Computed values

crystal	space group	system	theory	surface energy of the lowest termination of (310) [J/m²]
W2Be	I4/mcm	face: (3 1 0)	r2SCAN meta-GGA	3.42